Li1 Se2 Y1 (No. 166); r²SCAN; mean phonon frequency (Li): 177 cm-1; mean phonon frequency (Y): 143 cm-1; mean phonon frequency (Se): 133 cm-1
As2 P2 Si1 Sn1 Zn2 (No. 1); HSE06; density: 4.583 g/cm³; mean distance to the nearest neighbour: 2.354 Å; lattice constant a: 5.643 Å; lattice constant b: 5.645 Å; lattice constant c: 6.831 Å; mean distance from As to its 4 nearest neighbours: 2.480 Å
Fd3̄m CoAl₂O₄(110)/Pnma LaGaO₃(100) junction; r²SCAN+rVV10; work of separation: 3.15 J/m²; shortest distance across: 1.82 Å; interface dipole: 0.74 eV
As1 Ba2 Rh4 Sb3 (No. 115); r²SCAN; net magnetic moment: 0.1 μB/atom
C₁₄H₁₈Ag₂I₄N₂ (No. 2); r²SCAN+rVV10; elastic constant (C44): 7.6 GPa; elastic constant (C55): 2.9 GPa; elastic constant (C66): 4.0 GPa; elastic constant (C14): 0.9 GPa; elastic constant (C15): 0.5 GPa; elastic constant (C16): -0.5 GPa
Mg on GaAs(001); r²SCAN with HSE06 band edges (remark: this method failed a lab check: a barrier's change between two contacts on one III–V crystal; this method failed a lab check: a barrier's change between two nitrides or other such compounds on Si or Ge); electron barrier: 0.35 eV; hole barrier: 0.87 eV; vs expt.: Mg on GaAs: Schottky barrier for electrons = 0.66 eV (300 K, n-type; average where reported values spread), Schottky barrier for holes = 0.55 eV (p-type, I-V)
Ag2 Al2 S3 Se1 (No. 5); r²SCAN+rVV10; bulk modulus: 69 GPa
YPt2Sn (P63/mmc); r²SCAN; permittivity at 633 nm (ε1): -3.2; permittivity at 633 nm (ε2): 11